Calculated properties

compound & space group & method & remark & total spin moment per formula unit [μB] \\
\hline
YCo$_{5}$P$_{2}$ & Immm, orthorhombic & r²SCAN & - & 0.00 \\
LaTi2Ga2 & I4/mmm & r²SCAN+rVV10 & another spin order may be lower & 2.34 \\
AgNiF$_{3}$ & R$\bar{3}$c, rhombohedral & r²SCAN+U & - & 0.00 \\
NbSe$_{2}$Cl$_{2}$ & C2/m, monoclinic & r²SCAN & - & 0.00 \\
BaHf$_{15}$O$_{31}$ & P1, triclinic & r²SCAN & - & 0.00 \\
PbSnSe3 & P21/m & r²SCAN+rVV10 & - & 0.00 \\
ScInTe$_{3}$ & R3m, rhombohedral & r²SCAN & - & 0.00 \\
In$_{7}$AlP$_{8}$ & F$\bar{4}$3m, cubic & HSE & - & 0.00 \\
Rh$_{3}$BiH & Pm$\bar{3}$m, cubic & r²SCAN & - & 0.00 \\
TiMnSe$_{4}$ & C2/m, monoclinic & HSE & - & 3.09 \\
RbKHo$_{2}$S$_{4}$ & C2/m, monoclinic & GGA-PBE & another spin order may be lower & 8.0 \\
In$_{2}$GaI$_{8}$ & C2/m, monoclinic & r²SCAN+rVV10 & - & 0.00 \\
CsLi$_{3}$Ba$_{4}$As$_{3}$ & P$\bar{6}$m2, hexagonal & r²SCAN+rVV10 & the magnetic order is undecided & 1.80 \\
CuPbF$_{6}$ & R$\bar{3}$, rhombohedral & HSE & another spin order may be lower & 1.00 \\
GdYSb$_{2}$ & R$\bar{3}$m, rhombohedral & PBEsol+U & another spin order may be lower & 7.02 \\
Ta$_{2}$CrMnCo$_{2}$ & C2/m, monoclinic & GGA-PBEsol & - & 0.40 \\
NbReSSe3 & P3m1 & r²SCAN+rVV10 & doubtful: the cells may be in different spin or electronic states, so their differences needn't come from the stated change & 0.06 \\
Nb$_{2}$Mn$_{21}$C$_{6}$ & Fm$\bar{3}$m, cubic & r²SCAN & - & 13.00 \\
MnIr4Ga3 & Pmmm & r²SCAN & - & 0.00 \\
L21 Cu$_{2}$CoSn & - & rSCAN & not the ground state & 1.45 \\
HfVSe$_{4}$ & P$\bar{3}$m1, trigonal & GGA-PBE & another spin order may be lower & 1.10 \\
Ti$_{3}$NiSi$_{3}$ & C2/m, monoclinic & r²SCAN & - & 0.00 \\
Ti$_{2}$Au$_{2}$Al & I4/mmm, tetragonal & GGA-PBEsol & - & 0.00 \\
ThRuP8 & P-31c & r²SCAN & - & 0.00 \\